Ga2Pd3La (P6/mmm) / DFT (r2SCAN) / intraband plasma frequency 5.14 eV / root-mean-square Fermi velocity 6.31 ×10⁵ m/s / ρλ 12.8 ×10⁻¹⁶ Ω m² / lowest free-carrier plasma energy 3.66 eV / Drude plasma energy (maximum over directions) 7.25 eV / electrical resistivity times electron mean free path (ρ·λ) for transport along the best axis 7.37 ×10⁻¹⁶ Ω m²